[HSE06] CdMg4SeTe4 (Imm2): volume of the conventional unit cell = 651.5 Å³, number of atoms in the cell = 20
[CHGNet 0.3.0 (machine-learned potential)] BFN (P4/mmm): unit cell volume = 140.2 Å³, number of formula units Z = 1
[r2SCAN+rVV10] Ca6BiAsN2 (P4/mmm): volume of the conventional unit cell (10 atoms) = 220.4 Å³, volume per atom = 22.04 Å³
[r²SCAN] NaHg4SbTe3 (P-43m): unit cell volume (Z = 1) = 299.2 Å³
[PBEsol] Nb4AlC2 (P6_3/mmc): cell volume V = 197.5 Å³, number of formula units Z = 2
[r2SCAN+rVV10] C5H4BrNO3 (Pna2_1): conventional cell volume = 619.9 Å³, number of formula units Z = 4
[PBEsol] HfNb5N6 (P-6m2): cell volume = 126.7 Å³, number of formula units Z = 1
[PBEsol] KTO (Cmmm): conventional cell volume (20 atoms) = 266.2 Å³